DFT results

Calculations on PtNi<sub>3</sub>Si<sub>4</sub> (R3) with PET-OMAD-S (machine-learned potential) yield a conventional cell volume (hexagonal axes) of 288.7 Å³ and a number of formula units Z of 3.

With LAK, we obtain for cubic MgRbF<sub>3</sub> a conventional cell volume of 66.52 Å³ and a number of formula units Z of 1.

With PET-OMat-S (machine-learned potential), we obtain for K<sub>2</sub>IrBr<sub>6</sub> (Fm-3m) a cell volume V of 1157 Å³ and a number of atoms in the cell of 36.

Calculations on InY2Ag (P4/mmm) with PBEsol yield a cell volume V of 97.12 Å³ and a number of atoms in the cell of 4.

With PET-OMAD-S (machine-learned potential), we obtain for SiC<sub>3</sub> (Cm) a unit cell volume (Z = 4) of 134.1 Å³.

Calculations on Y<sub>3</sub>Ni<sub>2</sub>CuAl<sub>3</sub> (P-62m) with r2SCAN yield a cell volume V of 164.8 Å³, a number of atoms in the cell of 9 and a volume per atom of 18.31 Å³.

Calculations on Li2SiTeO6 (Pnn2) with r2SCAN+rVV10 yield a unit cell volume of 184.0 Å³ and a number of atoms in the cell of 20.

With r2SCAN+rVV10, we obtain for GeO2 (Pna21) a conventional cell volume of 176.5 Å³ and a number of formula units Z of 4.